DFT results

- MoTa₇ in C2/m, no. 12: r2SCAN Ta–Mo nearest-neighbor distance 2.75 Å, minimum Ta–Ta interatomic distance 2.79 Å
- GeTi₂ in P-62m, no. 189: r2SCAN temperature coefficient of resistance (TCR) at 300 K 0.39 % per K, 77 K resistivity 3.7 μΩ-cm, resistivity of a 8 nm nanowire along the most favorable of the three axes at 300 K 22 μΩ-cm, 300 K current-weighted mean free path of conduction electrons 6.8 nm, τ_Drude (300 K) 19 fs, κe (Wiedemann–Franz, 300 K) 20 W/(m K)